DFT results

Calculations on BiCs3Pm2S6 in C2/m with r²SCAN+rVV10 yield an electrons per atom (filled shells, S 3p) of 4.9 and a band centre from the valence band top (filled shells, S 3p) of -1.35 eV.

With r²SCAN+rVV10, we obtain for Br3PRb in P-1 an electrons per atom (filled shells, Rb 4p) of 6.0, a band centre from the valence band top (filled shells, Rb 4p) of -9.43 eV, an electrons per atom (filled shells, P 3p) of 2.9, an electrons per atom (filled shells, Br 4p) of 5.4 and a band centre from the valence band top (filled shells, Br 4p) of -1.94 eV.

With r²SCAN+rVV10, we obtain for ordered SrSe0.25S0.75 in P4/mmm an electrons per atom (filled shells, Se 4p) of 5.5, a band centre from the valence band top (filled shells, Se 4p) of -1.11 eV, an electrons per atom (filled shells, S 3p) of 5.5 and a band centre from the valence band top (filled shells, S 3p) of -1.19 eV.

Calculations on GaHf4Rh in I422 with r²SCAN yield an electrons per atom (filled shells, Hf 5d) of 3.0, a band centre from the Fermi level (filled shells, Hf 5d) of -1.67 eV, an electrons per atom (filled shells, Rh 4d) of 8.3, a band centre from the Fermi level (filled shells, Rh 4d) of -3.24 eV, an electrons per atom (filled shells, Ga 4s) of 1.1 and a band centre from the Fermi level (filled shells, Ga 4s) of -7.16 eV.

With r²SCAN, we obtain for Si6Ta5V5 in Amm2 an electrons per atom (filled shells, Ta 5d) of 4.2, a band centre from the Fermi level (filled shells, Ta 5d) of -2.68 eV, an electrons per atom (filled shells, V 3d) of 4.0, a band centre from the Fermi level (filled shells, V 3d) of -2.02 eV, an electrons per atom (filled shells, Si 3p) of 3.0 and a band centre from the Fermi level (filled shells, Si 3p) of -4.00 eV.

With r²SCAN, we obtain for InYbZn in P63/mmc an electrons per atom (filled shells, Yb 5d) of 2.1, a band centre from the Fermi level (filled shells, Yb 5d) of -2.99 eV, an electrons per atom (filled shells, Yb 4f) of 13.7, a band centre from the Fermi level (filled shells, Yb 4f) of -0.32 eV, an electrons per atom (filled shells, Zn 3d) of 9.9 and a band centre from the Fermi level (filled shells, Zn 3d) of -7.45 eV.

Calculations on Sc4Ru2Cu in R-3m with r²SCAN yield an electrons per atom (filled shells, Sc 3d) of 1.8, a band centre from the Fermi level (filled shells, Sc 3d) of -1.86 eV, an electrons per atom (filled shells, Ru 4d) of 7.7, a band centre from the Fermi level (filled shells, Ru 4d) of -1.98 eV, an electrons per atom (filled shells, Cu 3d) of 9.7 and a band centre from the Fermi level (filled shells, Cu 3d) of -3.45 eV.

With r²SCAN+rVV10, we obtain for AsHRb2Zn in P21/m an electrons per atom (filled shells, As 4p) of 4.7, a band centre from the valence band top (filled shells, As 4p) of -0.86 eV, an electrons per atom (filled shells, H 1s) of 1.6 and a band centre from the valence band top (filled shells, H 1s) of -3.48 eV.

With r²SCAN, we obtain for Ag2InMg in P63/mmc an electrons per atom (filled shells, Ag 4d) of 9.8, a band centre from the Fermi level (filled shells, Ag 4d) of -5.48 eV, an electrons per atom (filled shells, In 5s) of 1.5, a band centre from the Fermi level (filled shells, In 5s) of -5.89 eV, an electrons per atom (filled shells, In 5p) of 3.0 and a band centre from the Fermi level (filled shells, In 5p) of -2.76 eV.

Calculations on La5RhSi2 in Pnma with r²SCAN yield an electrons per atom (filled shells, Si 3p) of 3.0 and a band centre from the Fermi level (filled shells, Si 3p) of -1.55 eV.

With r²SCAN, we obtain for RhNb3Te6 in P6322 an electrons per atom (filled shells, Rh 4d) of 8.4, a band centre from the Fermi level (filled shells, Rh 4d) of -2.97 eV, an electrons per atom (filled shells, Nb 4d) of 4.4, a band centre from the Fermi level (filled shells, Nb 4d) of -2.55 eV, an electrons per atom (filled shells, Te 5s) of 1.7 and a band centre from the Fermi level (filled shells, Te 5s) of -11.98 eV.

With r²SCAN+rVV10, we obtain for Cs3Th2PuSe6 in C2/m an electrons per atom (filled shells, Pu 5f) of 5.7, a band centre from the Fermi level (filled shells, Pu 5f) of -0.63 eV, an electrons per atom (filled shells, Se 4p) of 4.7 and a band centre from the Fermi level (filled shells, Se 4p) of -3.94 eV.